With r²SCAN, we obtain for orthorhombic TaIrNi [No. 44] a density of 16.79 g/cm³, a mean distance to the nearest neighbour of 2.664 Å, a lattice constant a of 2.959 Å, a lattice constant b of 3.512 Å, a lattice constant c of 8.219 Å and a mean distance from the Ni site to its 12 nearest neighbours of 2.731 Å.

Calculations on CoSnTe [Pbca] with r²SCAN yield a density of 8.33 g/cm³, an energy above competing phases of 113 meV/atom and a cohesive energy of 3.47 eV/atom.

Calculations on monoclinic In9B [No. 11] with r²SCAN yield a density of 7.04 g/cm³, a cohesive energy of 2.74 eV/atom and a states at Fermi level of 0.39 per eV per atom.

With HSE06+D3, we obtain for LuW7S16 [R3m] a density of 7.89 g/cm³ and an energy above competing phases of 182 meV/atom.